Q: What does DFT-r2SCAN give for Ca₂PaPuN₄ (space group P2/m)?
A: The absolute local spin moment on Pu including SOC is 4.01 μB and the total spin moment M_spin with spin–orbit coupling (SOC) is 4.81 μB per formula unit.

Q: What does DFT-r2SCAN give for Li₂Cu₂PuS₄ (space group C2/m)?
A: The absolute local spin moment on Pu including SOC is 3.92 μB and the total spin moment M_spin with spin–orbit coupling (SOC) is 3.86 μB per formula unit.

Task: estimate the r²SCAN+U result for ScPuO4 (space group R-3m).
Answer: absolute local spin moment on Pu including SOC 2.71 μB and total spin moment M_spin with spin–orbit coupling (SOC) 2.90 μB per formula unit

Q: What does DFT-r2SCAN give for Ra₂EuB₆O₁₂ (space group R3̄)?
A: The absolute local spin moment on Eu including SOC is 6.70 μB and the total spin moment M_spin with spin–orbit coupling (SOC) is 6.95 μB per formula unit.

Task: estimate the DFT-r2SCAN result for NiPt₅Al₂ (space group Pbam).
Answer: absolute local spin moment on Ni including SOC 0.83 μB and total spin moment M_spin with spin–orbit coupling (SOC) 1.22 μB per formula unit

Task: estimate the DFT-r2SCAN result for Li3PuAs2 (space group P-3m1).
Answer: absolute local spin moment on Pu including SOC 4.69 μB and total spin moment M_spin with spin–orbit coupling (SOC) 4.85 μB per formula unit

Task: estimate the r²SCAN+U+rVV10 result for TlCuSbBr6 (space group C2).
Answer: absolute local spin moment on Cu including SOC 0.46 μB

Q: What does r²SCAN+rVV10 give for Cr₂Te₂BrCl (space group Pmm2)?
A: The absolute local spin moment on Cr including SOC is 3.03 μB, the absolute local spin moment on Te including SOC is 0.20 μB and the total spin moment M_spin with spin–orbit coupling (SOC) is 6.18 μB per formula unit.

Task: estimate the DFT-r2SCAN result for TiTaZn (space group Cmme).
Answer: absolute local spin moment on Ti including SOC 0.62 μB

Q: What does r²SCAN+rVV10 give for K₃YU₂Te₆ (space group C2/m)?
A: The absolute local spin moment on U including SOC is 2.65 μB and the total spin moment M_spin with spin–orbit coupling (SOC) is 5.78 μB per formula unit.

Task: estimate the DFT-r2SCAN result for Ce₂ONTe (space group I4̄m2).
Answer: absolute local spin moment on Ce including SOC 0.49 μB

Task: estimate the DFT-r2SCAN result for Hf2TiC2 (space group Pmmn).
Answer: absolute local spin moment on Ti including SOC 0.27 μB

Task: estimate the DFT-r2SCAN result for MgCrTeO₆ (space group P3̄1c).
Answer: absolute local spin moment on Cr including SOC 1.99 μB and total spin moment M_spin with spin–orbit coupling (SOC) 2.00 μB per formula unit

Q: What does r²SCAN+U give for Cs₃UCl₇ (space group Cm)?
A: The absolute local spin moment on U including SOC is 1.77 μB and the total spin moment M_spin with spin–orbit coupling (SOC) is 1.89 μB per formula unit.

Q: What does r²SCAN+rVV10 give for BaGa₂PaBr₈ (space group P2/m)?
A: The absolute local spin moment on Pa including SOC is 0.89 μB and the total spin moment M_spin with spin–orbit coupling (SOC) is 0.93 μB per formula unit.

Task: estimate the r²SCAN+rVV10 result for GdBi₃O₄Cl₄ (space group Pmm2).
Answer: absolute local spin moment on Gd including SOC 6.85 μB

Task: estimate the r²SCAN+U+rVV10 result for TlHgV₂Br₈ (space group P1).
Answer: absolute local spin moment on Hg including SOC 0.32 μB, absolute local spin moment on V including SOC 1.72 μB and total spin moment M_spin with spin–orbit coupling (SOC) 3.01 μB per formula unit

Task: estimate the r²SCAN+U result for stibivanite (VSb₂O₅) (space group C2/c).
Answer: absolute local spin moment on V including SOC 0.69 μB

Task: estimate the DFT-r2SCAN result for HfMnIr₂ (space group Fm3̄m).
Answer: absolute local spin moment on Mn including SOC 4.08 μB, absolute local spin moment on Ir including SOC 0.42 μB and total spin moment M_spin with spin–orbit coupling (SOC) 4.98 μB per formula unit

Task: estimate the r²SCAN+U+rVV10 result for CsCu₂TcI₈ (space group C2/m).
Answer: absolute local spin moment on Tc including SOC 2.13 μB

Task: estimate the r²SCAN+rVV10 result for PaHSeCl (space group R3m).
Answer: absolute local spin moment on Pa including SOC 0.68 μB and total spin moment M_spin with spin–orbit coupling (SOC) 0.94 μB per formula unit

Task: estimate the DFT-r2SCAN result for Mn₂Co₂Ir₂GaAl (space group P4̄m2).
Answer: absolute local spin moment on Mn including SOC 3.55 μB and absolute local spin moment on Co including SOC 1.48 μB

Q: What does r²SCAN+U give for Ra₂ScWO₆ (space group R3̄m)?
A: The absolute local spin moment on W including SOC is 0.41 μB.

Q: What does DFT-r2SCAN give for PuCoC₂ (space group Amm2)?
A: The absolute local spin moment on Pu including SOC is 4.22 μB.

Task: estimate the r²SCAN+rVV10 result for C₄H₁₀Cl₃N₂O₂U (space group P1̄).
Answer: absolute local spin moment on U including SOC 2.39 μB

Q: What does DFT-r2SCAN give for Mn₂Co₂Ir₂AlSi (space group P4̄m2)?
A: The absolute local spin moment on Co including SOC is 1.33 μB and the total spin moment M_spin with spin–orbit coupling (SOC) is 9.08 μB per formula unit.

Task: estimate the r²SCAN+U result for K₃AcPu₂O₉ (space group C2).
Answer: absolute local spin moment on Pu including SOC 1.84 μB

Q: What does r²SCAN+rVV10 give for Pb₂Cu₂Cl₇ (space group C2/m)?
A: The absolute local spin moment on Cu including SOC is 0.35 μB and the total spin moment M_spin with spin–orbit coupling (SOC) is 0.99 μB per formula unit.

Q: What does DFT-r2SCAN give for K₂NpF₈ (space group I4/mmm)?
A: The absolute local spin moment on Np including SOC is 0.84 μB and the total spin moment M_spin with spin–orbit coupling (SOC) is 0.90 μB per formula unit.

Task: estimate the DFT-r2SCAN result for Cu₂Cr₃TaS₈ (space group Pm).
Answer: absolute local spin moment on Cr including SOC 2.63 μB

Task: estimate the r²SCAN+U+rVV10 result for MnW2Cl10 (space group C2/c).
Answer: absolute local spin moment on Mn including SOC 4.41 μB

Q: What does r²SCAN+U give for MnSc₂TeO₈ (space group Cmmm)?
A: The absolute local spin moment on Mn including SOC is 2.64 μB.